Simulation summary

Q: What does r2SCAN+rVV10 give for C4H4CdN10 (Pbcn)?
A: The hole effective mass along the a axis is 2.8 m_0, the c-axis hole effective mass is 3.7 m_0 and the mh* (∥ b) is 24 m_0.

Task: estimate the HSE06 result for a SnPtO4(211) slab (I41md, no. 109) (terminated by O over Pt, O, O and Sn, from the bulk band edges).
Answer: surface EA 4.8 eV

Q: What does r2SCAN give for BiAg5S6 (C2/m, no. 12)?
A: The principal EFG component Vzz at the Bi site is -11.8 ×10²¹ V/m², the EFG asymmetry (Bi) is 0.30, the modulus of the bismuth nuclear quadrupole coupling e²Qq/h is 120 MHz and the highest ν_NQR(Bi) is 19.8 MHz.

Task: estimate the Boltzmann equation in r2SCAN, with Os's mass set to 101.1 result for OsSn (P213) (temperature: 300, grain: 50, mass of: Os, mass: 101.1).
Answer: direction-averaged κL (50 nm grains, 300 K, r²SCAN phonon BTE, one element's mass changed) 2.92 W/m·K

Q: What does PBEsol give for HfZnN2 (I-42d, no. 122) ((001) in-plane biaxial strain of +0.8%)?
A: The strain energy per atom is 0.751 meV per atom and the average in-plane stress (σxx + σyy)/2 (tensile > 0) is 1.125 GPa.

Q: What does PBEsol give for a Ta-for-Sc substitution (12-fold site) in MoSc6As2 (P-62m, no. 189) (1-in-18 replacement)?
A: The substitutional energy is 0.5 eV.

Q: What does r2SCAN give for Ca3NTe (Pm-3m)?
A: The imaginary part of the interband dielectric function at 3 eV is 3.3 and the imaginary part of the interband dielectric function at 5 eV is 9.0.

Q: What does HSE06 give for Pb6SiSe8 (F-43m, no. 216)?
A: The enthalpy of formation is -0.4 eV atom⁻¹.

Task: estimate the the Boltzmann equation for a metal (r2SCAN, scaled by Ziman's formula, with PBEsol's spin-orbit correction) result for NiHf6Sb2 (P-62m, no. 189).
Answer: phonon-limited resistivity at 77 K from the Ziman formula (r2SCAN, including any spin-orbit correction) 8.72 μΩ cm

Q: What does r2SCAN+U give for Ni2BiBP2O10 (P21/m, no. 11)?
A: The rate of change of the band gap with pressure is 12.1 meV/GPa, the calculated hydrostatic deformation potential of the gap (dE_g/dlnV) is -1.46 eV, the calculated V(∂Eg^dir/∂V) is -1.58 eV, the slope of ln(magnetic moment) vs. ln(volume) is 0.00 and the bulk modulus of elasticity is 121 GPa.

Task: estimate the r2SCAN result for Be4B6O12Se (I-43m).
Answer: modulus of the boron nuclear quadrupole coupling e²Qq/h 0.040 MHz, highest ν_NQR(B) 0.020 MHz, principal EFG component Vzz at the O site -10.5 ×10²¹ V/m², EFG asymmetry (O) 0.54, modulus of the oxygen nuclear quadrupole coupling e²Qq/h 6.48 MHz and highest ν_NQR(O) 1.85 MHz

Task: estimate the r2SCAN+SOC result for HfMnBa2O6 (Fm-3m, no. 225).
Answer: magnetocrystalline anisotropy coefficient -0.029 MJ/m³ and magnetic anisotropy energy (MAE) -0.023 meV per magnetic atom

Task: estimate the r2SCAN result for CaMg2Se3 (Immm) (remark: doubtful).
Answer: electron effective mass 0.45 m_0

Q: What does r2SCAN give for Heusler InAu2Ho?
A: The stiffness matrix element C11 is 123 GPa, the stiffness matrix element C12 is 97.3 GPa and the stiffness matrix element C44 is 37.7 GPa.

Q: What does MS-B86bl give for a SnCu8(100) slab (I4/mmm, no. 139) (7.8 Å thick layer) (remark: doubtful: it includes the strain energy of another functional's geometry)?
A: The surface energy is 1.4 J/m².

Q: What does r2SCAN+rVV10 give for Bi2HfCs2 (Ibam, no. 72)?
A: The principal EFG component Vzz at the Cs site is -3.28 ×10²¹ V/m², the EFG asymmetry (Cs) is 0.53, the modulus of the cesium nuclear quadrupole coupling e²Qq/h is 0.272 MHz, the highest ν_NQR(Cs) is 0.057 MHz, the principal EFG component Vzz at the Hf site is -12.4 ×10²¹ V/m² and the EFG asymmetry (Hf) is 0.06.